[DFT (r2SCAN)] Ca3Co(CN)3 (P63/m), at 300 K: 100 × F_cubic/F_harmonic at classical thermal displacements = 17
[DFT (r2SCAN)] Dy2O2(CN2) (P-3m1), at 300 K: 100 × F_cubic/F_harmonic at classical thermal displacements = 16, four-phonon percentage of the total scattering rate of heat-carrying phonons = 13, tunnelling contribution as a percentage of thermal conductivity = 2
[DFT (r2SCAN)] monoclinic Ba6O5F (C2/m, No. 12), absolute temperature 300 K: 100 × F_cubic/F_harmonic at classical thermal displacements = 22, four-phonon percentage of the total scattering rate of heat-carrying phonons = 11
[r2SCAN+rVV10] RuOCl2 (Immm), at 300 K (remark: These force constants put the top of the spectrum at 860 cm⁻¹, where frozen waves give 912, so the fit is doubtful): 100 × F_cubic/F_harmonic at classical thermal displacements = 14, four-phonon percentage of the total scattering rate of heat-carrying phonons = 9, tunnelling contribution as a percentage of thermal conductivity = 0.00
[DFT (r2SCAN)] monazite-type calcium sulphate, absolute temperature 600 K: 100 × F_cubic/F_harmonic at classical thermal displacements = 19, four-phonon percentage of the total scattering rate of heat-carrying phonons = 30, tunnelling contribution as a percentage of thermal conductivity = 53
[DFT (r2SCAN)] double perovskite NaNd2IrO6, absolute temperature 300 K: 100 × F_cubic/F_harmonic at classical thermal displacements = 17, four-phonon percentage of the total scattering rate of heat-carrying phonons = 5, tunnelling contribution as a percentage of thermal conductivity = 10
[r2SCAN+rVV10] monoclinic niobium triselenide (NbSe3) (P2_1/m, No. 11), absolute temperature 300 K: 100 × F_cubic/F_harmonic at classical thermal displacements = 15, four-phonon percentage of the total scattering rate of heat-carrying phonons = 4, tunnelling contribution as a percentage of thermal conductivity = 4
[r2SCAN+U] trigonal Ba3MnRu2O9 (P-3m1, No. 164), absolute temperature 300 K: 100 × F_cubic/F_harmonic at classical thermal displacements = 17, four-phonon percentage of the total scattering rate of heat-carrying phonons = 7, tunnelling contribution as a percentage of thermal conductivity = 9
[DFT (r2SCAN)] DyPdBi (F-43m), at 600 K: 100 × F_cubic/F_harmonic at classical thermal displacements = 24, four-phonon percentage of the total scattering rate of heat-carrying phonons = 13, tunnelling contribution as a percentage of thermal conductivity = 2
[r2SCAN+rVV10] monoclinic BiAlSe (P2_1/m, No. 11), absolute temperature 600 K: 100 × F_cubic/F_harmonic at classical thermal displacements = 24, four-phonon percentage of the total scattering rate of heat-carrying phonons = 16, tunnelling contribution as a percentage of thermal conductivity = 3